{"formula": "AgTeBr4", "sg": "Cccm, no. 66", "xc": "r2SCAN+rVV10", "reflectivity for light of wavelength 450 nm [%]": 30, "reflectivity for light of wavelength 550 nm [%]": 40, "reflectivity for light of wavelength 633 nm [%]": 50, "reflectivity for light of wavelength 650 nm [%]": 52}
{"formula": "Sr2Ir2Ga3", "sg": "C2/m", "xc": "DFT (r2SCAN)", "reflectivity for light of wavelength 450 nm [%]": 38, "reflectivity for light of wavelength 550 nm [%]": 45, "reflectivity for light of wavelength 633 nm [%]": 52, "reflectivity for light of wavelength 650 nm [%]": 53}
{"formula": "SrZn2Sn2", "sg": "P4/nmm, no. 129", "xc": "DFT (r2SCAN)", "reflectivity for light of wavelength 450 nm [%]": 58, "reflectivity for light of wavelength 550 nm [%]": 57, "reflectivity for light of wavelength 633 nm [%]": 52, "reflectivity for light of wavelength 650 nm [%]": 51}
{"formula": "Y3IrSi3", "sg": "C2/m, no. 12", "xc": "DFT (r2SCAN)", "reflectivity for light of wavelength 450 nm [%]": 42, "reflectivity for light of wavelength 550 nm [%]": 42, "reflectivity for light of wavelength 633 nm [%]": 39, "reflectivity for light of wavelength 650 nm [%]": 40}
{"formula": "Y4GeS3", "sg": "I4/mmm", "xc": "DFT (r2SCAN)", "reflectivity for light of wavelength 450 nm [%]": 27, "reflectivity for light of wavelength 550 nm [%]": 29, "reflectivity for light of wavelength 633 nm [%]": 24, "reflectivity for light of wavelength 650 nm [%]": 23}
{"formula": "Sc2PdCu2", "sg": "P4/mbm, no. 127", "xc": "DFT (r2SCAN)", "reflectivity for light of wavelength 450 nm [%]": 43, "reflectivity for light of wavelength 550 nm [%]": 42, "reflectivity for light of wavelength 633 nm [%]": 61, "reflectivity for light of wavelength 650 nm [%]": 63}
{"formula": "MgPd6In8", "sg": "R-3", "xc": "DFT (r2SCAN)", "reflectivity for light of wavelength 450 nm [%]": 54, "reflectivity for light of wavelength 550 nm [%]": 57, "reflectivity for light of wavelength 633 nm [%]": 55, "reflectivity for light of wavelength 650 nm [%]": 55}
{"formula": "TiFe2Ir", "sg": "P4/mmm, no. 123", "xc": "DFT (r2SCAN)", "reflectivity for light of wavelength 450 nm [%]": 59, "reflectivity for light of wavelength 550 nm [%]": 62, "reflectivity for light of wavelength 633 nm [%]": 61, "reflectivity for light of wavelength 650 nm [%]": 62}
{"formula": "LaZrSb2", "sg": "R-3m, no. 166", "xc": "r2SCAN+rVV10", "reflectivity for light of wavelength 450 nm [%]": 41, "reflectivity for light of wavelength 550 nm [%]": 40, "reflectivity for light of wavelength 633 nm [%]": 40, "reflectivity for light of wavelength 650 nm [%]": 41}
{"formula": "NiCo2Te6", "sg": "P-31m, no. 162", "xc": "r2SCAN+rVV10", "reflectivity for light of wavelength 450 nm [%]": 55, "reflectivity for light of wavelength 550 nm [%]": 55, "reflectivity for light of wavelength 633 nm [%]": 54, "reflectivity for light of wavelength 650 nm [%]": 54}
{"formula": "Mg2Pd3Al2", "sg": "R-3m", "xc": "DFT (r2SCAN)", "reflectivity for light of wavelength 450 nm [%]": 57, "reflectivity for light of wavelength 550 nm [%]": 67, "reflectivity for light of wavelength 633 nm [%]": 74, "reflectivity for light of wavelength 650 nm [%]": 74}
{"formula": "Ti4Co5Al", "sg": "P4/mmm", "xc": "DFT (r2SCAN)", "reflectivity for light of wavelength 450 nm [%]": 53, "reflectivity for light of wavelength 550 nm [%]": 50, "reflectivity for light of wavelength 633 nm [%]": 49, "reflectivity for light of wavelength 650 nm [%]": 49}
{"formula": "TlEuS2", "sg": "R-3m", "xc": "r2SCAN+rVV10", "reflectivity for light of wavelength 450 nm [%]": 20, "reflectivity for light of wavelength 550 nm [%]": 14, "reflectivity for light of wavelength 633 nm [%]": 13, "reflectivity for light of wavelength 650 nm [%]": 12}
{"formula": "Sr2Au4ZnGa3", "sg": "P-4m2, no. 115", "xc": "DFT (r2SCAN)", "reflectivity for light of wavelength 450 nm [%]": 69, "reflectivity for light of wavelength 550 nm [%]": 70, "reflectivity for light of wavelength 633 nm [%]": 67, "reflectivity for light of wavelength 650 nm [%]": 66}
{"formula": "Y2FeAuC", "sg": "P4/mmm", "xc": "DFT (r2SCAN)", "reflectivity for light of wavelength 450 nm [%]": 48, "reflectivity for light of wavelength 550 nm [%]": 51, "reflectivity for light of wavelength 633 nm [%]": 47, "reflectivity for light of wavelength 650 nm [%]": 46}
{"formula": "Sr2Zn4In3Ga", "sg": "P-4m2", "xc": "DFT (r2SCAN)", "reflectivity for light of wavelength 450 nm [%]": 53, "reflectivity for light of wavelength 550 nm [%]": 56, "reflectivity for light of wavelength 633 nm [%]": 56, "reflectivity for light of wavelength 650 nm [%]": 56}
{"formula": "Cu2Sb2Se5", "sg": "C2/m", "xc": "r2SCAN+rVV10", "reflectivity for light of wavelength 450 nm [%]": 41, "reflectivity for light of wavelength 550 nm [%]": 41, "reflectivity for light of wavelength 633 nm [%]": 37, "reflectivity for light of wavelength 650 nm [%]": 36}
{"formula": "Sr2Ag3Zn", "sg": "Fmmm, no. 69", "xc": "DFT (r2SCAN)", "reflectivity for light of wavelength 450 nm [%]": 67, "reflectivity for light of wavelength 550 nm [%]": 67, "reflectivity for light of wavelength 633 nm [%]": 63, "reflectivity for light of wavelength 650 nm [%]": 63}
{"formula": "La2Ag4Ga3Al", "sg": "P-4m2, no. 115", "xc": "DFT (r2SCAN)", "reflectivity for light of wavelength 450 nm [%]": 50, "reflectivity for light of wavelength 550 nm [%]": 55, "reflectivity for light of wavelength 633 nm [%]": 60, "reflectivity for light of wavelength 650 nm [%]": 60}
{"formula": "La2Pd6P", "sg": "R-3m, no. 166", "xc": "DFT (r2SCAN)", "reflectivity for light of wavelength 450 nm [%]": 46, "reflectivity for light of wavelength 550 nm [%]": 47, "reflectivity for light of wavelength 633 nm [%]": 46, "reflectivity for light of wavelength 650 nm [%]": 46}
{"formula": "La2CuAg3Sn4", "sg": "P-4m2", "xc": "DFT (r2SCAN)", "reflectivity for light of wavelength 450 nm [%]": 53, "reflectivity for light of wavelength 550 nm [%]": 52, "reflectivity for light of wavelength 633 nm [%]": 54, "reflectivity for light of wavelength 650 nm [%]": 54}
{"formula": "Mg6PdZn5", "sg": "P2/m, no. 10", "xc": "DFT (r2SCAN)", "reflectivity for light of wavelength 450 nm [%]": 81, "reflectivity for light of wavelength 550 nm [%]": 84, "reflectivity for light of wavelength 633 nm [%]": 85, "reflectivity for light of wavelength 650 nm [%]": 85}
{"formula": "Mg3Au4", "sg": "I4/mmm", "xc": "DFT (r2SCAN)", "reflectivity for light of wavelength 450 nm [%]": 81, "reflectivity for light of wavelength 550 nm [%]": 80, "reflectivity for light of wavelength 633 nm [%]": 82, "reflectivity for light of wavelength 650 nm [%]": 83}
{"formula": "YScPt2", "sg": "P4/mmm, no. 123", "xc": "DFT (r2SCAN)", "reflectivity for light of wavelength 450 nm [%]": 31, "reflectivity for light of wavelength 550 nm [%]": 49, "reflectivity for light of wavelength 633 nm [%]": 59, "reflectivity for light of wavelength 650 nm [%]": 61}
{"formula": "SrLaMg4Pt2", "sg": "Amm2", "xc": "DFT (r2SCAN)", "reflectivity for light of wavelength 450 nm [%]": 52, "reflectivity for light of wavelength 550 nm [%]": 59, "reflectivity for light of wavelength 633 nm [%]": 60, "reflectivity for light of wavelength 650 nm [%]": 59}
{"formula": "Sc2CoGa", "sg": "Fm-3m, no. 225", "xc": "DFT (r2SCAN)", "reflectivity for light of wavelength 450 nm [%]": 48, "reflectivity for light of wavelength 550 nm [%]": 49, "reflectivity for light of wavelength 633 nm [%]": 50, "reflectivity for light of wavelength 650 nm [%]": 49}
{"formula": "LuBe13", "sg": "Fm-3c", "xc": "DFT (r2SCAN)", "reflectivity for light of wavelength 450 nm [%]": 45, "reflectivity for light of wavelength 550 nm [%]": 49, "reflectivity for light of wavelength 633 nm [%]": 48, "reflectivity for light of wavelength 650 nm [%]": 48}
{"formula": "V5Cr", "sg": "Cmmm, no. 65", "xc": "DFT (r2SCAN)", "reflectivity for light of wavelength 450 nm [%]": 52, "reflectivity for light of wavelength 550 nm [%]": 56, "reflectivity for light of wavelength 633 nm [%]": 55, "reflectivity for light of wavelength 650 nm [%]": 55}
{"formula": "WNiIr2", "sg": "Pmmm, no. 47", "xc": "DFT (r2SCAN)", "reflectivity for light of wavelength 450 nm [%]": 61, "reflectivity for light of wavelength 550 nm [%]": 63, "reflectivity for light of wavelength 633 nm [%]": 64, "reflectivity for light of wavelength 650 nm [%]": 64}
{"formula": "Sr3Cu4Sn4", "sg": "Immm, no. 71", "xc": "DFT (r2SCAN)", "reflectivity for light of wavelength 450 nm [%]": 39, "reflectivity for light of wavelength 550 nm [%]": 49, "reflectivity for light of wavelength 633 nm [%]": 50, "reflectivity for light of wavelength 650 nm [%]": 50}
{"formula": "Mg3Ir3Ga2B", "sg": "P-62m, no. 189", "xc": "DFT (r2SCAN)", "reflectivity for light of wavelength 450 nm [%]": 49, "reflectivity for light of wavelength 550 nm [%]": 48, "reflectivity for light of wavelength 633 nm [%]": 44, "reflectivity for light of wavelength 650 nm [%]": 44}
{"formula": "LaNiPdAl", "sg": "R3m", "xc": "DFT (r2SCAN)", "reflectivity for light of wavelength 450 nm [%]": 53, "reflectivity for light of wavelength 550 nm [%]": 59, "reflectivity for light of wavelength 633 nm [%]": 57, "reflectivity for light of wavelength 650 nm [%]": 57}